r2SCAN run on Ca6LaTe8 (space group I4/mmm), neutral La interstitial, 30-atom cell finished: maximum atomic displacement in the host lattice = 0.098 angstrom
r2SCAN run on tetragonal SrZnSbF (space group P4/nmm), neutral Zn self-interstitial (Zn(i)), supercell of 32 atoms finished: maximum atomic displacement in the host lattice = 0.613 angstrom
PBEsol run on VCrPd6 (space group P4/mmm), neutral C interstitial, 32-atom cell finished: maximum atomic displacement in the host lattice = 0.094 angstrom